We ran r2SCAN+U+rVV10 on Mn$_{3}$F$_{8}$ (Cc) and found that its electron effective mass m* (in-plane) is 6.9 m_0, its electron density-of-states effective mass is 11 m_0, its N$_{c}$ at 300 K is 9.8e+20 per cm³, its spacing of the two lowest conduction bands in the spin channel of the CBM is 0.00 eV, its energy distance to the bottom of the conduction band of opposite spin is 1.88 eV and its hole effective mass m$_{h}$* is 12 m_0.
We ran r2SCAN+rVV10 on C7H8O9PbS (P-1) and found that its electron effective mass m* (in-plane) is 6.1 m_0, its electron density-of-states effective mass is 4.8 m_0, its N$_{c}$ at 300 K is 2.6e+20 per cm³, its energy difference between the first and second conduction bands is 0.07 eV, its hole effective mass m$_{h}$* is 7.2 m_0 and its m$_{h}$* (∥ layers) is 22 m_0.
We ran r2SCAN+U+rVV10 on Tl2MnI2Br2 (C2/m) and found that its electron effective mass m* (in-plane) is 0.73 m_0, its electron density-of-states effective mass is 1.5 m_0, its N$_{c}$ at 300 K is 4.7e+19 per cm³, its spacing of the two lowest conduction bands in the spin channel of the CBM is 0.18 eV, its hole effective mass m$_{h}$* is 0.78 m_0 and its m$_{h}$* (∥ layers) is 0.79 m_0.
When Sn$_{2}$BaCl$_{6}$ (C2/m) is calculated with r2SCAN+rVV10, the electron effective mass m* (in-plane) is 0.42 m_0, the electron density-of-states effective mass is 2.7 m_0, the N$_{c}$ at 300 K is 1.1e+20 per cm³, the energy difference between the first and second conduction bands is 0.32 eV, the hole effective mass m$_{h}$* is 1.8 m_0 and the m$_{h}$* (∥ layers) is 1.8 m_0.
When HoI$_{2}$Cl (C2/m) is calculated with r2SCAN+rVV10, the electron effective mass m* (in-plane) is 1.2 m_0, the electron density-of-states effective mass is 2.7 m_0, the N$_{c}$ at 300 K is 1.1e+20 per cm³, the energy difference between the first and second conduction bands is 0.05 eV, the hole effective mass m$_{h}$* is 1.1 m_0 and the m$_{h}$* (∥ layers) is 1.3 m_0.